Simulation summary

tetragonal Ir₆Y₇ in P4/mmm / r2SCAN meta-GGA / total magnetic moment: 0.00 μB/formula unit
orthorhombic Ti₂SrO₅ in Pnma / r2SCANh / magnetic moment: 0.00 μB per formula unit
tetragonal MnLaSi₃ in I4mm / r2SCAN meta-GGA / magnetic moment per formula unit: 0.00 μB
trigonal PbZnCaAs₂ in P3̄m1 / rev-vdW-DF2 / magnetic moment: 0.00 μB/formula unit
MnCoSi in Pnma / GGA-PBEsol / total spin moment per formula unit: 2.75 μB
rhombohedral Bi₂Mn₃Zr₃ in R32 / GGA-PBE (remark: another spin order may be lower) / net moment: 6.09 μB/formula unit
rhombohedral ZnNi₂Mg₅Sb₂Te₄ in R3m / r2SCAN meta-GGA / total magnetic moment: 0.00 μB/formula unit
orthorhombic HfCu₂Li₂S₄ in Pma2 / GGA-PBE / total magnetic moment: 0.00 μB per formula unit
cubic Pb₄Pd₄VZr₃ in P4̄3m / r2SCAN meta-GGA (remark: the magnetic order is undecided) / total spin moment per formula unit: 1.05 μB
rhombohedral LaRbS₂ in R3̄m / r2SCAN meta-GGA / magnetic moment per formula unit: 0.00 μB
rhombohedral GaVO₃ in R3c / HSE06 hybrid DFT / net magnetic moment per f.u.: 2.0 μ_B
Co5Ag3 in Pmm2 / TASK (remark: another spin order may be lower) / magnetic moment: 9.61 μB/formula unit